Calculated properties

| Crystal | Space group | Method | Result |
|---|---|---|---|
| WSi2N4 | P63/mmc | r²SCAN+rVV10 | cell volume (Z = 2) 143.2 Å³; volume per atom 10.23 Å³ |
| YRe2SiC | Pnma | r²SCAN | conventional cell volume (Z = 4) 312.0 Å³ |